First-principles data

crystal & symmetry & functional & result \\
\hline
ScZn$_2$Ge (scandium zinc germanide) & No. 123 & r²SCAN & volume of the conventional unit cell 65.28 Å³; number of atoms in the cell 4 \\
La$_3$FeSb$_6$ (lanthanum iron antimonide) & No. 5 & r²SCAN & volume of the conventional unit cell (Z = 4) 1183 Å³ \\
zinc-blende InSb & F-43m & PBE+D3(BJ) & volume of the conventional unit cell (8 atoms) 283.3 Å³ \\
CsWO$_3$(OH) & No. 4 & r²SCAN & volume of the conventional unit cell 254.4 Å³; number of formula units Z 2 \\
V-W-Ir-Ni compound VWIrNi & No. 47 & r²SCAN & volume of the conventional unit cell (Z = 1) 53.20 Å³ \\
Sc$_2$Se (scandium selenide) & No. 194 & rMS-RPBEl & volume of the conventional unit cell (6 atoms) 140.6 Å³ \\
Ti4Mo3Rh & Pmmm & MACE-MPA-0 (machine-learned potential) & volume of the conventional unit cell 124.6 Å³; number of atoms in the cell 8 \\
Li$_2$AcAlSe$_3$S & No. 8 & HSE06 & volume of the conventional unit cell (16 atoms) 368.2 Å³ \\
O3-NaScO$_2$ & - & rev-vdW-DF2 & volume of the conventional unit cell (hexagonal axes, 12 atoms) 140.5 Å³; volume per atom 11.71 Å³ \\
TaNb$_2$S$_2$Se$_4$ & No. 156 & vdW-DF3-opt1 & volume of the conventional unit cell 184.9 Å³; number of atoms in the cell 9 \\
Nb-Ta-Mo compound NbTaMo & No. 107 & PBE & volume of the conventional unit cell 103.5 Å³; number of formula units Z 2 \\
MoIBr$_3$ & No. 12 & r2SCAN+U+rVV10 & volume of the conventional unit cell (Z = 4) 603.6 Å³ \\